First-principles data

Formula, Space group, System, Method, Remark, CBM effective mass [m_e], measured
monoclinic CrBr2Cl, C2/m, -, r2SCAN+U+rVV10, -, 4.10, -
SrCr(PO4)2, P-1, -, r2SCAN+U, -, 30.00, -
cubic PtBe5, F-43m, -, DFT (r2SCAN), -, 1.10, -
K2NiF4-type Ca2GeO4, I4/mmm, -0.75% (001) biaxial strain, DFT (r2SCAN), -, 0.44, -
tetragonal BeS, P42/mnm, -, DFT (r2SCAN), -, 0.47, -
Ag3ZrCl7, Cm, -, r2SCAN+rVV10, -, 2.20, -
rhombohedral CaPbF6, R-3, -, WC, -, 0.62, -
orthorhombic RbLiHfS3, Cmcm, -, DFT (r2SCAN), -, 0.58, -
monoclinic Ba3CuU2S9, Cm, -, r2SCAN+rVV10, -, 4.40, -
rhombohedral MgTl2Se4, R-3m, -, r2SCAN+D3(BJ), doubtful: the gap is so narrow that the bands may be inverted, 0.06, -
triclinic Bi17W3O33, P1, -, r2SCAN+U, -, 2.10, -
triclinic RbAlBrCl5, P1, -, r2SCAN+D3(BJ)-ATM, doubtful, 3.20, -
Bi2Se3, P31c, "+2% biaxial strain in the (10-10) plane, other dimensions held", DFT (PBEsol), -, 0.26, "unstrained Bi2Se3 (R-3m): electron mass 0.16 m_e (density-of-states, from transport, extrapolated to band edge)"
orthorhombic LaO(O2), Cmcm, -, DFT (r2SCAN), -, 4.50, -
monoclinic Cu2V2O7, C2/c, -, DFT (r2SCAN), -, 3.20, -
monoclinic In3HfF9, Cc, -, DFT (r2SCAN), -, 2.00, -